DFT results

Within SG4, a neutral vacancy on the rhodium sublattice in Rh3Ca2As (space group No. 166) (24-atom host supercell) is found to have a density of states within about 0.4 eV of the Fermi level of 0.541 states/eV per atom.

Ag3Ti3Hf3Hg2Mg (space group No. 35) (+1% axial strain in the [010] direction) was studied in r²SCAN+SOC, where its density of states within about 0.4 eV of the Fermi level equals 0.555 states/eV per atom.

In8Mg (space group No. 139) was studied in r2SCAN (remark: doubtful), where its density of states within about 0.4 eV of the Fermi level equals 0.444 states/eV per atom.

RuMnSi (space group No. 8) (using the MnFeSi cell parameters) was studied in r2SCAN, where its density of states within about 0.4 eV of the Fermi level equals 0.266 states/eV per atom and its largest spin moment on one atom equals 2.395 μB.

Within r²SCAN+SOC, tantalum-site niobium in W7Ta (space group No. 115) (1/4 substitution) is found to have a density of states within about 0.4 eV of the Fermi level of 0.458 states/eV per atom.

Gd3S4 (space group I-43d) was studied in r2SCAN, where its density of states within about 0.4 eV of the Fermi level equals 1.562 states/eV per atom, its spin polarisation near the Fermi level equals -59.57 % and its largest spin moment on one atom equals 6.773 μB.

Within OFR2, NbNiGe2 (space group No. 129) (nonmagnetic calculation) (remark: doubtful: the average over energy may be far from the value at the Fermi level itself, and can even change the other way) is found to have a density of states within about 0.4 eV of the Fermi level of 0.612 states/eV per atom.

Si5C (space group No. 8) was studied in optB88-vdW, where its density of states within about 0.4 eV of the Fermi level equals 0.102 states/eV per atom.

Within HISS, ZnHf4N2 (space group No. 11) is found to have a density of states within about 0.4 eV of the Fermi level of 0.233 states/eV per atom.

Hg2ZnAu6Pt3 (space group No. 35) was studied in GAM, where its density of states within about 0.4 eV of the Fermi level equals 0.330 states/eV per atom.

A neutral Sb-on-Cu antisite (site 1 of 11) in Cu11Sb3 (space group Pm) (28-atom cell) was studied in r2SCAN, where its density of states within about 0.4 eV of the Fermi level equals 0.225 states/eV per atom.

Within HSE06, Ni7Co2Fe3 (space group No. 5) (ε_biax = +1% in the (001) plane) is found to have a density of states within about 0.4 eV of the Fermi level of 0.205 states/eV per atom, a spin polarisation near the Fermi level of 7.01 % and a largest spin moment on one atom of 3.382 μB.

Within rSCAN, NiPt5Sb (space group No. 123) is found to have a density of states within about 0.4 eV of the Fermi level of 0.862 states/eV per atom and a largest spin moment on one atom of 0.954 μB.

Within SCAN+rVV10, Gd3CdO (space group No. 166) is found to have a density of states within about 0.4 eV of the Fermi level of 0.638 states/eV per atom and a largest spin moment on one atom of 7.056 μB.

Within PBEsol, tantalum-site niobium in Ta2TiB4 (space group No. 71) (1/10 substitution) is found to have a density of states within about 0.4 eV of the Fermi level of 0.191 states/eV per atom.

ZnZrHfMg (space group No. 99) was studied in BEEF-vdW, where its density of states within about 0.4 eV of the Fermi level equals 0.734 states/eV per atom.